1. neodymium platinum germanide NdPtGe2 in Immm: DFT-r2SCAN formation energy -0.97 eV per atom